When Bi2SnSe4 in R-3m is calculated with r2SCAN+rVV10 and r2SCAN, the electron Fröhlich coupling constant is 0.499, the electron polaron binding energy is 9.0 meV, the polaron effective mass m*_p (electron) is 0.19 m_e and the mean longitudinal optical phonon energy is 18 meV.
We ran r2SCAN+rVV10 and r2SCAN on Cs6K3AlSb4 in P63/mmc and found that its electron Fröhlich coupling constant is 1.40, its electron polaron binding energy is 18 meV, its α_h is 2.46, its polaronic binding energy of a hole is 32 meV and its polaron effective mass m_p* (holes) is 1.9 m_e.
When ZnGa2Se2S2 in P1 is calculated with r2SCAN, the electron Fröhlich coupling constant is 0.504, the electron polaron binding energy is 18 meV, the polaron effective mass m*_p (electron) is 0.22 m_e, the α_h is 1.04, the polaronic binding energy of a hole is 36 meV and the mean longitudinal optical phonon energy is 35 meV.
When ternesite (Ca5Si2O8(SO4)) is calculated with r2SCAN, the electron Fröhlich coupling constant is 3.07, the electron polaron binding energy is 180 meV, the polaron effective mass m*_p (electron) is 1.1 m_e and the mean longitudinal optical phonon energy is 56 meV.
We ran r2SCAN+rVV10 and r2SCAN on rhombohedral barium lanthanum bismuth sulfide (Ba3LaBiS6) in #167 and found that its electron Fröhlich coupling constant is 2.64, its electron polaron binding energy is 85 meV, its polaron effective mass m*_p (electron) is 1.9 m_e and its mean longitudinal optical phonon energy is 31 meV.
We ran r2SCAN+rVV10 and r2SCAN on monoclinic Cu2SiTe3 in #9 and found that its electron Fröhlich coupling constant is 0.064, its electron polaron binding energy is 1.9 meV, its polaron effective mass m*_p (electron) is 0.29 m_e, its α_h is 0.066, its polaronic binding energy of a hole is 2.0 meV and its mean longitudinal optical phonon energy is 29 meV.
When monoclinic strontium oxide (SrO2) in #15 is calculated with r2SCAN, the electron Fröhlich coupling constant is 4.06, the electron polaron binding energy is 201 meV, the α_h is 6.73 and the mean longitudinal optical phonon energy is 46 meV.